La2Ga2Al5 in P4/mmm; r2SCAN; volume per atom 21.1 Å³/atom
Rb2Se3 in Cmc2_1; r²SCAN+rVV10 and r²SCAN; conduction-band Fröhlich electron–phonon coupling constant 1.75; electron-polaron binding energy E_b 26 meV; polaron-renormalized electron effective mass 0.74 m_e; Fröhlich coupling constant α for holes 3.04; hole polaron stabilization energy 47 meV; hole effective mass including the polaron correction 3.6 m_e
cubic perovskite RbNiF3, Li_Ni center, 1 of 6 replaced; r²SCAN+rVV10 (remark: doubtful: the moment doesn't fit the electron count, so bands are partly filled on this k-mesh); total magnetization of the cell 2.825 μ_B; largest atomic spin magnetic moment 2.041 μ_B
Mg2Mn3O7 in P-1; r²SCAN+U; hole effective mass at 3° from the b axis 2.7 m_e; m_h* (3° from a*) 19 m_e
Sr2RuH6 in Fm-3m; r²SCAN+rVV10; formation energy -0.71 eV per atom
Ti5In in P-62m; PBEsol; volume per atom 17.3 Å³/atom
Sc2Ge1.5Si0.5O7 in C2/m, statistically disordered mixed crystal; HSE06; gap from the valence-band maximum to the Γ-point conduction-band edge 6.51 eV
YPt2/SiGe(110) metal-semiconductor junction; r2SCAN; interface energy E_int 0.14 J/m²
MnScInS4 in Imma; r2SCAN; number of electrons in occupied 3p states per S atom 4.9; barycentre of the filled part of the S 3p band referenced to the Fermi energy -3.25 eV
Y2OS2 in P2_1/c; r2SCAN; electron effective mass along b 1.4 m_e; m_e* (9° from [001]) 2.5 m_e; effective electron mass at 9° to the a* axis 13 m_e
NaCl(110)/BeF2(10-11); r²SCAN+rVV10 with HSE06 band edges; band offset VBM(NaCl) − VBM(BeF2) 4.43 eV; band offset CBM(NaCl) − CBM(BeF2) 0.0522 eV
Li2CePuSe4 in P2/m; r2SCAN; formation energy -1.84 eV per atom
4H-ZnS in P6_3mc; r2SCAN (remark: signs depend on the cell's orientation); electronic term of the EO tensor element r33 -1.54 pm/V; electronic term of the EO tensor element r13 0.68 pm/V; electronic term of the EO tensor element r51 0.68 pm/V
LuBiO3 in C2/c, Zr_Lu center, Wyckoff 4c, x = 0.25, y = 0.25, z = 0; r²SCAN with HSE06 band edges; (+1/0) level relative to the valence band maximum 3.26 eV; donor ionization energy (+1/0) 0.84 eV
RbNaPoCl6 in P312; r²SCAN+rVV10; electron band mass 1.80 m_e
CaPdP2O7 in Imma, Li_Ca center, growth conditions most conducive to defect formation; r²SCAN with HSE06 band edges; formation energy E_f of the defect with charge 0 for a Fermi level at the top of the valence band 1.14 eV; formation energy E_f of the defect with charge -1 for a Fermi level at the top of the valence band 1.28 eV